Calculated properties

At the r2SCAN+U level, BiMn2O12Sr3Ti2 (C2/m) shows a mean local plus induced spin moment per Mn atom of 3.5 μ_B.